Calculated properties

ScCuAg4 [R3m]; DFT (r2SCAN); unit cell volume (hexagonal axes) 313.5 Å³; number of formula units Z 3; volume per atom 17.41 Å³
ordered Mg1.5Cd0.5TaPd9 [I4mm]; MACE-MPA-0 (machine-learned potential); volume of the unit cell 762.1 Å³; number of atoms in the cell 48
GeV2S5 [P-4m2]; r²SCAN+rVV10; unit cell volume 1204 Å³; number of atoms in the cell 64; volume per atom 18.81 Å³
marcasite-type FeSe2 [Pnnm]; DFT-PBE (remark: doubtful); cell volume 100.4 Å³; number of formula units Z 2; volume per atom 16.73 Å³